Computed values

sodium praseodymium sulfide (NaPrS2) [R-3m]; r²SCAN; m* of holes parallel to the (001) plane 2.3 m_e; effective hole mass along the crystallographic c axis 0.83 m_e
lithium copper platinum oxide (Li2CuPtO4) [P2/m]; r²SCAN; hole effective mass at 3° from [101] 1.9 m_e; mh* (∥ b) 2.6 m_e; hole effective mass at 7° from [10−1] 18 m_e
C2H7O8P2Yb [P-1]; r2SCAN+rVV10; effective mass of holes at 8° to the a-axis 3.0 m_e; hole effective mass at 6° from the c axis 3.8 m_e; mh* (6° from b*) 28 m_e
Cd2AsCl [Pmma]; r2SCAN+rVV10; effective hole mass along the crystallographic c axis 0.23 m_e; mh* (∥ b) 2.1 m_e; effective hole mass parallel to a 2.9 m_e
KVPO4·H2O [Pmn2_1]; r2SCAN+U; effective hole mass parallel to a 7.0 m_e; effective hole mass along the crystallographic c axis 17 m_e
rubidium mercury chloride (RbHgCl3) [C2/m]; r2SCAN+rVV10; mh* (∥ b) 1.4 m_e; hole effective mass at 24° from [10−1] 4.8 m_e; hole effective mass at 29° from [101] 7.5 m_e
Sr4Cu2WMoO12 [P4/m]; r²SCAN; m* of holes parallel to the (001) plane 9.5 m_e; effective hole mass along the crystallographic c axis 0.45 m_e
rubidium silver fluoride (Rb3AgF7) [P4/mbm]; r²SCAN; m* of holes parallel to the (001) plane 4.8 m_e
LiNiOF2 [P2_1/c]; r2SCAN+U; mh* (∥ b) 3.2 m_e; effective mass of holes at 3° to the a-axis 7.3 m_e
Lu2TiO5 [Cmcm]; r²SCAN; effective hole mass along the crystallographic c axis 1.2 m_e; effective hole mass parallel to a 2.1 m_e; mh* (∥ b) 2.3 m_e
potassium magnesium titanium bromide (KMgTiBr6) [Cc]; r2SCAN+U+rVV10; mh* (∥ b) 4.8 m_e; effective hole mass parallel to a 15 m_e
EuGa2(SeO3)4 [P2/m]; r²SCAN; effective hole mass parallel to a 23 m_e; hole effective mass perpendicular to the ab plane 49 m_e
barium aluminum nitride (Ba3AlN3) [P2_1/c]; r²SCAN; mh* (∥ b) 1.5 m_e; effective mass of holes at 8° to the a-axis 1.6 m_e; hole effective mass at 8° from the normal to the ab plane 3.3 m_e
K2CeBr4F2 [C2/m]; r2SCAN+rVV10; hole effective mass at 21° from [101] 0.65 m_e; hole effective mass at 18° from [10−1] 7.0 m_e; mh* (∥ b) 9.1 m_e
Fr3PaS4 [Cmmm]; r2SCAN+rVV10; mh* (∥ b) 0.81 m_e; effective hole mass parallel to a 1.3 m_e; effective hole mass along the crystallographic c axis 1.6 m_e
GaSbS3 [Pnma]; r2SCAN+rVV10; mh* (∥ b) 0.54 m_e; effective hole mass parallel to a 2.4 m_e; effective hole mass along the crystallographic c axis 7.6 m_e
rubidium ruthenium fluoride (RbRuF5) [C2/c]; r²SCAN; effective hole mass along the crystallographic c axis 3.4 m_e
Rb2SOF4 [Cmcm]; r²SCAN; effective hole mass parallel to a 5.7 m_e; effective hole mass along the crystallographic c axis 35 m_e
bismuth aluminum oxide (BiAlO3) [R-3c]; r²SCAN; m* of holes parallel to the (001) plane 1.2 m_e; effective hole mass along the crystallographic c axis 0.87 m_e
C14H10CuN6O4 [Cc]; r2SCAN+rVV10; hole effective mass at 2° from the c axis 1.0 m_e; hole effective mass at 2° from the normal to the bc plane 26 m_e; mh* (∥ b) 32 m_e
Cs4RbCuO2Se [P4/mmm]; r2SCAN+rVV10; m* of holes parallel to the (001) plane 1.8 m_e; effective hole mass along the crystallographic c axis 50 m_e
Li2AgPuBr8 [P-1]; r2SCAN+rVV10; effective mass of holes in the [1−10] direction 0.16 m_e; hole effective mass at 8° from the normal to the ab plane 6.1 m_e; hole effective mass at 8° from [110] 41 m_e
ZnTeO4 [P2/c]; r²SCAN; hole effective mass at 7° from the normal to the ab plane 1.6 m_e; effective mass of holes at 7° to the a-axis 2.7 m_e; mh* (∥ b) 4.2 m_e
RbTlCu2Br4 [I222]; r2SCAN+rVV10; mh* (∥ b) 2.1 m_e; effective hole mass parallel to a 2.3 m_e; effective hole mass along the crystallographic c axis 3.7 m_e